[HSE06] β-gallium sesquioxide, oxygen self-interstitial neighboring substitutional tin on the gallium site (Oᵢ–Sn_Ga) (remark: Sn_Ga–O_i(+1) is lower with its parts further apart): (+/2+) charge transition level above the VBM = 1.08 eV, (+/2+) charge transition level below the CBM = 3.10 eV, (-/+) charge transition level above the VBM = 2.64 eV, (-/+) charge transition level below the CBM = 1.55 eV
[DD-RSH-CAM] spinel AgIn₅S₈, sulfur self-interstitial (Sᵢ): (3+/4+) charge transition level above the VBM = 0.20 eV, (3+/4+) charge transition level below the CBM = 1.08 eV, (0/+) charge transition level above the VBM = 0.69 eV, (0/+) charge transition level below the CBM = 0.59 eV